Calculated properties

Sr2Ca2Sb2O in #139 | r²SCAN | E_f: -1.90 eV per atom
C6H4N6O8Pb3 in C2/c | r2SCAN+rVV10 | K/G: 3.04 | longitudinal sound velocity: 3.20 km/s | transverse speed of sound: 1.53 km/s | average elastic wave velocity vm: 1.72 km/s | Debye temperature θD: 230 K | theoretical minimum κL: 0.70 W/m·K
PrN(100) [Fm-3m]/Si(110) [Fd-3m] stack, coincidence cell 4 | r2SCAN+rVV10 | W_sep: 1.42 J/m^2 | shortest nearest-neighbour distance across the interface: 1.77 angstrom | interface dipole (ID): -2.36 eV
SnPtS3Se in Cm, +3% uniaxial strain along [001] | rVV10 (remark: without LO-TO splitting) | highest-frequency Γ mode without LO–TO splitting: 299 1/cm
C2H6K3O8P in P-1 | r2SCAN and r2SCAN+rVV10 | optical dielectric constant: 2.26 | ionic contribution to the dielectric constant: 2.55 | index of refraction (n): 1.50 | optical anisotropy Δn: 0.061 | sub-bandgap reflectance: 0.040 | electronic polarizability αe: 16.7 Å³ per formula unit
Ag2As2O7 in #12 | r²SCAN | net magnetization: 0.00 μ_B/atom
Cs3LaTm2Se6 in #12 | r2SCAN+rVV10 shifted to the HSE06 gap | long-wavelength limit of the optical refractive index n∞: 2.27 | optical dielectric constant: 5.13 | index of refraction at 589 nm: 2.40 | long-wavelength birefringence: 0.070 | birefringence (λ = 589 nm): 0.097 | Abbe coefficient: 11
Mg3Ga2S6 in R3 | r²SCAN | volume: 23.1 A^3/atom
C16H13IN2O in #2 | r2SCAN+rVV10 | mean Bader effective charge QB of C: 0.14 e | mean Bader effective charge QB of H: 0.10 e | mean Bader effective charge QB of O: -1.19 e | mean Bader effective charge QB of N: -1.23 e | mean Bader effective charge QB of I: 0.10 e
MgNi2O4 in #141 | r2SCAN+U | Λ50 (r2SCAN+U phonon BTE, 300 K): 78.5 nm | four-phonon contribution to the total scattering rate of heat-carrying phonons at 300 K (BTE, r2SCAN+U): 2.3 %
Sc5ZrRu6 in Immm | r²SCAN | L*: 72 | a* coordinate in CIELAB color space: -6 | b*: 2 | CIE 1976 a,b chroma: 6
Ba2Lu2Ag2SeS5 in #8 | r2SCAN+SOC | hole eff. mass (directional harmonic avg.): 0.564 m_0